{"formula": "Sn₂Te", "sg": "Cmcm", "xc": "r²SCAN+rVV10", "volume of the conventional unit cell (Z = 4) [Å³]": 434.0}
{"formula": "NaCa₂InBr₆", "sg": "R3", "xc": "r²SCAN", "unit-cell volume (hexagonal axes, 30 atoms) [Å³]": 1001, "volume per atom [Å³]": 33.35}
{"formula": "K₄SeS₃", "sg": "P3m1", "xc": "PBEsol", "unit-cell volume [Å³]": 240.6, "number of formula units Z": 1, "volume per atom [Å³]": 30.07}
{"formula": "NbMo", "sg": "Cmmm", "xc": "PBEsol", "unit cell volume (4 atoms) [Å³]": 64.94}
{"formula": "Li2SnGeSe2S2", "sg": "Cm", "xc": "BEEF-vdW", "unit cell volume [Å³]": 382.0, "number of formula units Z": 2, "volume per atom [Å³]": 23.88}
{"formula": "Hf₂Nb₂Fe₄Ge₃Si₄", "sg": "Cmm2", "xc": "r²SCAN", "unit cell volume [Å³]": 475.8, "number of formula units Z": 2, "volume per atom [Å³]": 15.86}
{"formula": "LiFeN", "sg": "P6₃mc", "xc": "PBEsol", "unit cell volume (Z = 2) [Å³]": 62.76, "volume per atom [Å³]": 10.46}
{"formula": "K₃SbBr₆", "sg": "Fm3̄m", "xc": "revTPSS", "unit cell volume (40 atoms) [Å³]": 1655}